Calculated properties

| crystal | symmetry | system | theory | remark | result |
|---|---|---|---|---|---|
| MgHfAu2 | P4/mmm, no. 123 | - | DFT (r2SCAN) | - | Fermi-level DOS projected onto Hf 5d orbitals (per eV per Hf atom) 1.00; Fermi-level DOS projected onto Au 5d orbitals (per eV per Au atom) 0.098 |
| Ba4Pt2Au | I-42d, no. 122 | - | DFT (r2SCAN) | - | reflectance at 450 nm 24 %; reflectance at 550 nm 28 %; reflectance at 633 nm 58 %; reflectance at 650 nm 61 % |
| MgGeTeO6 | P-31c, no. 163 | - | DFT (r2SCAN) | - | average Mg Bader charge 1.79 e; average Ge Bader charge 2.54 e; average Te Bader charge 3.45 e; average O Bader charge -1.30 e |
| tetragonal TiAl(110) deposited on monoclinic Ni3Sn4(001) | - | - | r2SCAN+rVV10 | - | separation work 3.23 J m⁻²; smallest cross-interface atomic separation 2.56 Å; work function difference (film minus the substrate) -0.24 eV |
| Ni5Pd | Cmmm, no. 65 | - | DFT (r2SCAN) | - | reflectance at 450 nm 65 %; reflectance at 550 nm 74 %; reflectance at 633 nm 72 %; reflectance at 650 nm 73 % |
| Cs5AtBr4 | Immm, no. 71 | - | hybrid DFT (HSE06) | - | theoretical direct band gap 4.56 eV; theoretical Eg^SOC 3.78 eV; theoretical minimum vertical band gap in the presence of SOC 3.78 eV |
| tetragonal CuAlSe2(103)/hexagonal K3P(10-10) | - | - | r2SCAN+rVV10 with HSE06 band edges | - | valence band discontinuity ΔEv (positive if higher in the film) -1.16 eV; conduction band discontinuity ΔEc (positive if higher in the film) 0.273 eV |
| MgAlO(PO4) | P21/c | - | DFT (r2SCAN) | - | ε(0) 5.4 |
| La2TiAu4O2 | Pnma, no. 62 | - | r2SCAN+rVV10 | - | total magnetic moment per atom 0.00 μ_B/atom |
| BaSr2CaCu | P4/mmm, no. 123 | - | DFT (r2SCAN) | - | enthalpy of formation 0.02 eV per atom |
| Ni5Rh2Pt2 | C2/m, no. 12 | - | DFT (r2SCAN) | - | enthalpy of formation -0.05 eV per atom |
| non-crystalline La–Ti–Hf–O (13.5 at.% La, 11.7 at.% Ti, 10.3 at.% Hf and 64.4 at.% O) | - | - | r2SCAN+rVV10 | a learned potential made the glass; this method failed its lab check; its conductivities tend to be low | Allen–Feldman thermal conductivity κAF at T = 600 K 0.902 W/m·K |
| Zr2FePtBi2 | I-42d, no. 122 | temperature: 600 K | DFT (r2SCAN) | - | frequency at which the normalised accumulated lattice thermal conductivity for 100 nm crystallites reaches 50% 55 1/cm; frequency at which the normalised accumulated lattice thermal conductivity for 100 nm crystallites reaches 90% 119 1/cm |
| In5As4Sb | R3m, no. 160 | ε_[11-20] = +1.5%, uniaxial | GFN1-xTB (tight binding) | - | total energy per atom referenced to zero strain 0.394 meV atom⁻¹; σ_uniaxial (tensile > 0) 0.415 GPa |
| Ba5Ag2Sn | Fmmm | - | WC | - | density of electronic states g(E) within roughly 0.4 eV on either side of the Fermi level 0.856 states/eV per atom |
| Y2ZrInC | P4/mmm | - | DFT (r2SCAN) | - | luminous transmittance of a 10 nm thick film 18 %; spectral extent of optical hyperbolicity 0.00 eV; ⟨ε2^inter⟩ (800–2500 nm) 6.5 |